Calculated properties

α-gallia (R-3c) was studied in HSE06, where its unit cell volume (hexagonal axes) equals 288.9 Å³ and its number of formula units Z equals 6.
Ir1 N48 Sc15 W16 (P1) was studied in r2SCAN, where its unit cell volume equals 924.8 Å³ and its number of atoms in the cell equals 80.
Ba1 Cd2 Ge1 Li2 Si1 (C2/m) was studied in PET-OMat-S (machine-learned potential), where its cell volume V equals 642.8 Å³, its number of formula units Z equals 4 and its volume per atom equals 22.96 Å³.
Cl1 H1 Li2 (R-3m) was studied in MACE-MPA-0 (machine-learned potential), where its unit cell volume (hexagonal axes) equals 159.8 Å³ and its number of atoms in the cell equals 12.
Within MS-B86bl, P4 Ru6 Zr1 (P-6m2) is found to have a cell volume V of 149.5 Å³, a number of formula units Z of 1 and a volume per atom of 13.59 Å³.
Cs2MgH4 (I4/mmm) was studied in LDA, where its unit cell volume (14 atoms) equals 247.3 Å³.
MgCu2-type LuAl2 was studied in vdW-DF-cx, where its unit cell volume (24 atoms) equals 454.8 Å³.
Ca2 Fe6 P5 (I4/mmm) was studied in r2SCAN, where its unit-cell volume equals 399.9 Å³, its number of atoms in the cell equals 26 and its volume per atom equals 15.38 Å³.